Computed values

P63/mcm Ti5Si3(0001) on Fd-3m LiGa(111) by r2SCAN+rVV10 → work of separation per unit area 2.69 J m⁻², shortest distance across the interface 2.48 Å, contact potential across the interface -0.19 eV
Hf₂Pd₉Ag [P4/mmm] by DFT-r2SCAN → V_zz at the Hf nucleus -0.62 ×10²¹ V/m², EFG asymmetry parameter η at the Hf site 0.00, modulus of the hafnium nuclear quadrupole coupling e²Qq/h 50.2 MHz, max. NQR freq. (Hf) 10.7 MHz, V_zz at the Ag nucleus 1.92 ×10²¹ V/m², EFG asymmetry parameter η at the Ag site 0.00
HfPtGa [P-62m] by DFT-r2SCAN → elastic constant C11 296 GPa, elastic constant C12 122 GPa, elastic constant C13 135 GPa, elastic constant C33 236 GPa, elastic constant C44 97.6 GPa
Mg₈CoSn₂ [C2/m], 119Sn Mössbauer spectrum by DFT-r2SCAN → Sn isomer shift relative to CaSnO₃ or SnO₂ 2.00 mm/s, ΔE_Q(Sn) 0.20 mm/s, V_zz at the Sn nucleus -2.38 ×10²¹ V/m², EFG asymmetry parameter η at the Sn site 0.34
V₂Pd [P4/nmm] by revTPSS → spectral reflectance at 589 nm 64.05 %, n(589 nm) 3.531, Im(ñ) at 589 nm 4.331, n(193 nm) 0.955, Im(ñ) at 193 nm 2.352
AlGaP₂ [P-4m2], 1/1 superlattice by PET-OMat-S+D3(BJ) (machine-learned potential) → mean atomic volume 20.2 Å^3/atom
L12 TiRh₃ by DFT-r2SCAN → Ti-3d N(E_F) per eV per Ti atom 0.79, Rh-4d N(E_F) per eV per Rh atom 0.64
LaPtSb [P3m1] by PET-MAD-S 1.6 (machine-learned potential) (remark: doubtful) → mean atomic volume 25.5 Å^3/atom